{"formula": "HfGeS₄", "sg": "#36", "case": "at T = 600 K", "xc": "r²SCAN+rVV10", "median speed (heat carriers along the best direction) [km/s]": 2.2, "median lifetime (heat carriers along the best direction) [ps]": 8.9}
{"formula": "zinc diarsenide", "sg": "#96", "case": "Ge_As, site multiplicity 8, Wyckoff letter b, coordinates 0.17, 0.69, 0.45", "xc": "DD-RSH-CAM", "transition level above valence band (+1/0) [eV]": 0.19, "transition level below conduction band (+1/0) [eV]": 1.54, "transition level above valence band (0/-1) [eV]": 0.62, "transition level below conduction band (0/-1) [eV]": 1.10}
{"formula": "Rb₃Au₃Sb₂", "sg": "#166", "xc": "r²SCAN with spin–orbit coupling", "remark": "The undoped crystal's own electrons and holes change the coefficient by 10 μV/K or more up to 10¹⁸ per cm³ at 900 K, and the second set's often at heavier doping and lower temperature too. Those values hang on the gap, and on giving electrons and holes the same relaxation time. r2SCAN usually makes a gap too narrow. HSE06 gives these bands a gap of 1.46 eV", "undoped conductivity over relaxation time (900 K) [×10¹⁸ per Ω m s]": 0.0069}
{"formula": "Nd4Si2O7Se3", "sg": "I41/amd", "xc": "r2SCAN", "highest phonon frequency [cm-1]": 1010, "highest longitudinal phonon frequency at gamma [cm-1]": 1009, "mean phonon frequency [cm-1]": 337, "Debye temperature of the mean phonon frequency [K]": 646, "widest phonon gap [cm-1]": 150, "zero point energy [meV/atom]": 62.7}
{"formula": "CsPbBiI₆", "sg": "#149", "xc": "r²SCAN+rVV10", "energy above hull [meV/atom]": 57, "cohesive energy [eV/atom]": 2.52, "density [g/cm³]": 4.78, "formation energy with spin-orbit coupling [eV/atom]": -0.768}
{"formula": "TmOI", "sg": "P4/nmm", "xc": "r²SCAN and r²SCAN+rVV10", "highest polar longitudinal frequency [cm-1]": 575}
{"formula": "SnO₂(100) covered by Sn(100)", "xc": "r²SCAN+rVV10 with HSE06 band edges", "electron barrier [eV]": -0.76}
{"formula": "Sr₂CrO₄", "sg": "#33", "xc": "r²SCAN+U", "remark": "Some of its fitted couplings may be false, so none of these values can be relied on", "Curie temperature [K]": 5.1, "mean field temperature [K]": 7.2, "Curie Weiss temperature [K]": 7.2, "magnon bandwidth [meV]": 3.7, "spin wave stiffness [meV Å²]": 7.9, "exchange stiffness [pJ/m]": 0.06}
{"formula": "Mo₂PtRh", "sg": "#65", "xc": "HSE06", "volume [Å³/atom]": 14.6}
{"formula": "Sc₄NiIr₂", "sg": "#166", "xc": "r2SCAN", "reflectance (450 nm) [%]": 37, "reflectance (550 nm) [%]": 44, "reflectance (633 nm) [%]": 55, "reflectance (650 nm) [%]": 56}
{"formula": "RbAuH₃", "sg": "#139", "case": "(100)-oriented surface", "xc": "r²SCAN+rVV10", "surface ionization energy [eV]": 5.14}
{"formula": "BaIn2O4", "sg": "I4/mmm", "xc": "PBEsol+D3(BJ)", "hole mass (harmonic mean over directions) [m_e]": 1.333, "shear modulus (Hill average) [GPa]": 48.01, "Young's modulus (Hill average) [GPa]": 126.9, "elastic constant C11 [GPa]": 190.6, "elastic constant C12 [GPa]": 52.02}
{"formula": "In₂AlN₃", "sg": "#36", "xc": "r2SCAN", "bulk over shear modulus": 2.10, "longitudinal sound speed [km/s]": 6.61, "transverse sound speed [km/s]": 3.57, "mean sound speed [km/s]": 3.98, "Debye temperature [K]": 497, "minimum lattice thermal conductivity [W/(m K)]": 1.3}
{"formula": "Cu₂NiSiO₅", "sg": "#12", "xc": "r²SCAN+U", "mean Bader charge (Cu) [e]": 1.20, "mean Bader charge (Ni) [e]": 1.36, "mean Bader charge (Si) [e]": 3.30, "mean Bader charge (O) [e]": -1.41}
{"formula": "Na₂LaTlI₆", "sg": "#146", "case": "external pressure of 3 GPa", "xc": "r2SCAN", "volume [Å³/atom]": 37.3}
{"formula": "SrCaCoN2", "sg": "C2/m", "xc": "HSE06", "calculated least direct gap [eV]": 1.82}
{"formula": "Cs₂P₂S₆", "sg": "#71", "xc": "r2SCAN", "net moment [μB/atom]": 0.00}
{"formula": "Li₂CuSb", "sg": "#216", "xc": "r2SCAN", "electrons per atom (filled shells, Cu 3d)": 9.8, "band centre from the valence band top (filled shells, Cu 3d) [eV]": -3.58, "electrons per atom (filled shells, Sb 5s)": 1.6, "band centre from the valence band top (filled shells, Sb 5s) [eV]": -10.46, "electrons per atom (filled shells, Sb 5p)": 4.6, "band centre from the valence band top (filled shells, Sb 5p) [eV]": -3.70}
{"formula": "scandium monosulphide", "sg": "#194", "case": "(0001)-oriented surface, top layer a half layer of S, then Sc", "xc": "r2SCAN", "surface energy [J/m2]": 1.31}
{"formula": "orthorhombic barium metasilicate", "case": "+2.4% equibiaxial strain in (001)", "xc": "rigid-ion Morse (force field)", "energy relative to the unstrained cell [meV/atom]": 5.871, "mean in-plane stress, positive in tension [GPa]": 2.311}
{"formula": "Sr₂Ca₂Bi₂O", "sg": "#139", "xc": "r²SCAN with spin–orbit coupling", "remark": "The undoped crystal's own electrons and holes change the coefficient by 10 μV/K or more up to 10¹⁸ per cm³ at 900 K, and the second set's often at heavier doping and lower temperature too. Those values hang on the gap, and on giving electrons and holes the same relaxation time. r2SCAN usually makes a gap too narrow. HSE06 gives these bands a gap of 0.75 eV", "undoped conductivity over relaxation time (a, 300 K) [×10¹⁸ per Ω m s]": 1.2e-05, "undoped conductivity over relaxation time (a, 600 K) [×10¹⁸ per Ω m s]": 0.012, "undoped conductivity over relaxation time (a, 900 K) [×10¹⁸ per Ω m s]": 0.16, "undoped conductivity over relaxation time (c, 300 K) [×10¹⁸ per Ω m s]": 1.5e-06, "undoped conductivity over relaxation time (c, 600 K) [×10¹⁸ per Ω m s]": 0.0019, "undoped conductivity over relaxation time (c, 900 K) [×10¹⁸ per Ω m s]": 0.028}
{"formula": "In₂Rh", "sg": "#140", "xc": "PBEsol", "density of states within about 0.4 eV of the Fermi level [states/eV per atom]": 0.491}
{"formula": "Ca₂Sb₂S₅", "sg": "#14", "case": "N_S, 4e position (0.5, 0.01, 0.65), grown under conditions most conducive to this defect", "xc": "r²SCAN+rVV10 with HSE06 band edges", "formation energy with Fermi level in mid gap [eV]": 2.38}
{"formula": "Y₂Ir₂Ga₃", "sg": "#12", "xc": "r2SCAN", "states at the Fermi level per eV per atom of its element (Y 4d)": 0.53, "states at the Fermi level per eV per atom of its element (Ir 5d)": 0.31, "states at the Fermi level per eV per atom of its element (Ga 4s)": 0.037, "states at the Fermi level per eV per atom of its element (Ga 4p)": 0.33}